1. 10^18 cm⁻³ Na-doped SnS from growth at 700 °C and anion share 1: HSE (33% exact exchange) acceptor ionisation energy 0.00140 eV
2. CuI–CuBr alloy (10% CuBr) doped with S to 10^15 cm⁻³ and grown at 180 °C at anion share 0.72: HSE (33% exact exchange) with PBEsol spin-orbit shift acceptor ionisation energy 0.347 eV